| Compound | Symmetry | Case | Method | Remark | Result |
|---|---|---|---|---|---|
| Ni2TaB4 | Immm | - | DFT (PBEsol) | - | lowest zone-center optical phonon frequency (negative if imaginary) 139.3 cm^-1 |
| Fe2CaS4 | I4/m | - | SevenNet-l3i5 (machine-learned potential) | - | lowest zone-center optical phonon frequency (negative if imaginary) -77.86 cm^-1 |
| Zn2Cd2S3Se | Amm2 | - | Stillinger-Weber (force field) | - | lowest zone-center optical phonon frequency (negative if imaginary) 80.96 cm^-1 |
| Zn2KRbSb2 | P-3m1 | - | DFT (PBEsol) | - | lowest zone-center optical phonon frequency (negative if imaginary) 38.22 cm^-1 |
| VLaNaO4 | P4/nmm | ε_[001] = -1.5%, uniaxial | DFT (PBEsol) | not the ground state | lowest zone-center optical phonon frequency (negative if imaginary) 69.94 cm^-1 |
| AlNiCo2 | P4/mmm | uniaxial [110] strain of -3%, laterally clamped | PET-OMat-S (machine-learned potential) | - | lowest zone-center optical phonon frequency (negative if imaginary) 180.4 cm^-1 |
| Al3In3Sb2As4 | P3m1 | biaxially strained by -3% in the (11-20) plane, cell otherwise fixed | HSE06 hybrid DFT | - | lowest zone-center optical phonon frequency (negative if imaginary) 29.38 cm^-1 |
| ZnAuPt | I4mm | - | DFT (PBEsol) | - | lowest zone-center optical phonon frequency (negative if imaginary) 76.19 cm^-1; phonon-induced electrical resistivity parallel to the basal plane at 300 K 4.857 μΩ·cm; phonon-induced electrical resistivity in the c direction at 300 K 4.734 μΩ·cm; electron-phonon interaction constant lambda 0.207; electron mean free path (EMFP) at 300 K 21.62 nm |
| Co3PdGeSi3 | R3 | - | DFT (PBEsol) | - | lowest zone-center optical phonon frequency (negative if imaginary) 131.9 cm^-1 |
| alpha-cristobalite silicon(IV) oxide | - | - | DFT (PBEsol) | - | lowest zone-center optical phonon frequency (negative if imaginary) 37.02 cm^-1 |
| NiCo2Si3P6 | C2 | (010) plane strained biaxially by -1.2% | DFT (PBEsol) | - | lowest zone-center optical phonon frequency (negative if imaginary) 53.22 cm^-1 |
| Ga2Ag2CaSr | P-3m1 | - | r2SCAN meta-GGA | - | lowest zone-center optical phonon frequency (negative if imaginary) 65.63 cm^-1 |